{"formula": "interface between Ir(111) and K-terminated KMgF3(001) (cubic perovskite type)", "xc": "r²SCAN+rVV10 with HSE06 band edges", "n-type SBH [eV]": 6.12}
{"formula": "P6_3/mmc Lu(0001)/Fm-3m Na2O(111) stack", "xc": "r²SCAN+rVV10 with HSE06 band edges", "remark": "this method failed a lab check: a barrier's change between two metals on one substrate", "n-type SBH [eV]": 0.583, "p-type SBH [eV]": 3.01}
{"formula": "Fm-3m Au(111)/C2/c BeP2(110) stack", "xc": "r²SCAN+rVV10 with HSE06 band edges", "remark": "this method failed a lab check: a barrier's change between two metals on one substrate", "n-type SBH [eV]": 0.88, "p-type SBH [eV]": 0.67}
{"formula": "Pm-3m Cu3Au(110)/P-4m2 HgCdTe2(112) [zincblende (110)] stack", "xc": "r²SCAN+rVV10 with HSE06 band edges", "remark": "this method failed a lab check: a barrier's change between two metals on one substrate", "n-type SBH [eV]": -0.26, "p-type SBH [eV]": 0.69}
{"formula": "interface between Au(111) and YVO4(100) (zircon type)", "xc": "r²SCAN+rVV10 with HSE06 band edges", "n-type SBH [eV]": 0.75}
{"formula": "interface between Zr3In and diamond(100)", "xc": "r²SCAN with HSE06 band edges", "remark": "this method failed its lab check", "n-type SBH [eV]": 3.94, "p-type SBH [eV]": 1.36}
{"formula": "Im-3m Mo(100)/C2/m Al2O3(100) stack", "xc": "r²SCAN+rVV10 with HSE06 band edges", "remark": "this method failed a lab check: a barrier's change between two metals on one substrate", "n-type SBH [eV]": 1.72, "p-type SBH [eV]": 4.91}
{"formula": "interface between Cd(0001) and HfO2(210) (polar orthorhombic hafnia structure)", "xc": "r²SCAN+rVV10 with HSE06 band edges", "n-type SBH [eV]": 2.28}
{"formula": "Im-3m Ta(111)/P-4m2 AlGaAs2(100) [zincblende (110)] stack, lattice match 4", "xc": "r²SCAN+rVV10 with HSE06 band edges", "remark": "this method failed a lab check: a barrier's change between two metals on one substrate", "n-type SBH [eV]": 0.939, "p-type SBH [eV]": 0.811}
{"formula": "Be on Ga2AsSb(001)", "xc": "r²SCAN with HSE06 band edges", "remark": "this method failed a lab check: a barrier's change between two contacts on one III–V crystal; this method failed a lab check: a barrier's change between two nitrides or other such compounds on Si or Ge", "n-type SBH [eV]": 0.0393, "p-type SBH [eV]": 0.372}
{"formula": "monolayer PtSe2 on Sc(0001)", "xc": "r²SCAN+rVV10 with HSE06 band edges", "remark": "the sheet didn't stay whole; this method failed a lab check: a barrier's change between two contacts, against spectra", "n-type SBH [eV]": 1.46, "p-type SBH [eV]": 0.284}
{"formula": "interface between Ir(001) and CaO(001) (rock salt type)", "xc": "r²SCAN+rVV10 with HSE06 band edges", "n-type SBH [eV]": 2.68}